DFT results

r²SCAN run on CsAgTe (Cmcm) finished: total spin moment = 0.00 μB/formula unit
r2SCAN+U run on tetragonal cerium oxychloride (CeOCl) (P4/nmm) finished: total spin moment = 1.00 μB/formula unit
r²SCAN run on monoclinic Be₂OsCoV₄ (Pm) finished: total spin moment = 0.00 μB/formula unit
r2SCANh run on cubic RhAsSe (P2₁3) finished: total spin moment = 0.00 μB/formula unit
r²SCAN run on hexagonal SnRhZr (P-62c) finished: total spin moment = 0.00 μB/formula unit
r2SCAN+rVV10 run on orthorhombic HgCuSeBr (Pmma) finished: total spin moment = 0.00 μB/formula unit
r²SCAN run on CoAl7Ru8O32 (P-1) finished: total spin moment = 0.00 μB/formula unit
r²SCAN run on MnRh2Ti (Fm-3m) finished: total spin moment = 4.93 μB/formula unit
r²SCAN run on hexagonal Bi₂AlZr₄N₂ (P6₃/mmc) finished: total spin moment = 0.00 μB/formula unit
r2SCAN+rVV10 run on rhombohedral tin monoxide (SnO) (R3) finished: total spin moment = 0.00 μB/formula unit
BEEF-vdW run on hexagonal Ni₈PdAgSr₂ (P-6m2) (remark: doubtful; another spin order may be lower) finished: total spin moment = 3.56 μB/formula unit
r2SCAN+U run on Ca5CuO6 (C2/m) finished: total spin moment = 0.00 μB/formula unit
r2SCAN+rVV10 run on trigonal SnZrSe₄ (P-3m1) finished: total spin moment = 0.00 μB/formula unit
r2SCAN+rVV10 run on rhombohedral CuPtBa₂ (R3m) finished: total spin moment = 0.00 μB/formula unit
r2SCAN+rVV10 run on Pt3Ni (Pmmm) finished: total spin moment = 2.14 μB/formula unit
LDA run on VPt3 (Pm-3m) finished: total spin moment = 1.24 μB/formula unit